First-principles data

With HSE06, we obtain for RbCa2TaO5 (Immm) a unit cell volume (Z = 2) of 263.6 Å³.

With r2SCAN, we obtain for Sc6AlB8O3 (P-3m1) a unit cell volume of 181.1 Å³ and a number of formula units Z of 1.

With r2SCAN+SOC, we obtain for ordered W2Si0.25Ge0.75 (P422) a unit cell volume (12 atoms) of 180.4 Å³.

Calculations on Mg2ZnCdHf2O8 (Imm2) with HSE06 yield a unit cell volume of 344.0 Å³ and a number of atoms in the cell of 28.

Calculations on FeGaTeO6 (P-31c) with r2SCAN yield a unit cell volume of 190.3 Å³ and a number of atoms in the cell of 18.

With r2SCAN, we obtain for Cu3SbSe4 (I-42m) a unit cell volume of 362.2 Å³, a number of formula units Z of 2 and a volume per atom of 22.64 Å³.

With r2SCAN, we obtain for Zr2CuZn3 (P6_3/mmc) a unit cell volume (12 atoms) of 194.3 Å³.

With OFR2, we obtain for Mg2CdZnS4 (Amm2) a unit cell volume of 353.6 Å³ and a number of atoms in the cell of 16.

Calculations on GeSi3O8 (C2) with PBE yield a unit cell volume of 365.2 Å³ and a number of formula units Z of 2.

With r2SCAN, we obtain for CaZnUO5 (P2_1/m) a unit cell volume of 798.1 Å³ and a number of formula units Z of 8.

Calculations on PbSe2 (I4/mcm) with PET-MAD-S 1.6 (machine-learned potential) yield a unit cell volume (12 atoms) of 328.9 Å³.

Calculations on Nd2O3 (C2/m) with PBEsol yield a unit cell volume of 145.3 Å³ and a number of atoms in the cell of 10.